Computed values

NaAg2RhF6 (R-3, No. 148)
functional: r2SCAN + SOC
spin splitting ΔE_VB: 0.00 meV
spin-splitting coefficient α_VB: 0.00 eV Å
spin splitting Δ_CB: 0.00 meV
conduction-band spin-splitting constant α: 0.00 eV Å

MgAu2 (Cmcm, No. 63)
functional: DFT-r2SCAN
Au 5d projected DOS at the Fermi level (states/eV per Au atom): 0.052

LaYIn6 (P-6m2, No. 187)
functional: DFT-r2SCAN
plasma frequency ω_p: 3.86 eV
square root of the mean-square Fermi velocity: 6.66 ×10⁵ m/s
figure of merit ρ_0λ: 22.9 ×10⁻¹⁶ Ω m²
ħω_p,min: 3.39 eV
ω_p,max: 4.67 eV
ρλ product along the best axis: 16.1 ×10⁻¹⁶ Ω m²

Ir3Sn7 (Im-3m, No. 229), Sn 3d XPS peak, reference: white tin, in space group 141
functional: DFT-r2SCAN
XPS binding energy referenced to E_F: 485.41 eV
ΔBE: 0.51 eV
initial-state shift: 0.26 eV
final-state contribution to the core-level shift: 0.25 eV

Ti4Ni2Ga5 (P2/m, No. 10)
functional: DFT-r2SCAN
calculated electronic band gap: 0.0 eV

Na8Ga2O7 (P21/c, No. 14), cobalt substitutional on gallium, site 4e at 0.19 0.72 0.15
functional: DFT-HSE06
(+1/0) defect level above the top of the valence band: 1.33 eV
(+1/0) defect level below the bottom of the conduction band: 2.65 eV
(0/−1) defect level above the top of the valence band: 3.10 eV
(0/−1) defect level below the bottom of the conduction band: 0.88 eV

CdPH (Ama2)
functional: DFT-r2SCAN
Bader volume averaged over Cd sites: 22.1 Å^3
Bader volume averaged over P sites: 23.9 Å^3
Bader volume averaged over H sites: 9.5 Å^3

Hf2Mn3Fe (R-3m, No. 166), -1% uniaxial strain along [0001]
functional: vdW-DF-cx
density of states N(E) averaged over approximately E_F ± 0.2 eV: 0.978 states/eV per atom
near-E_F spin polarization: 8.59 %
largest local magnetic moment (spin contribution): 1.389 μB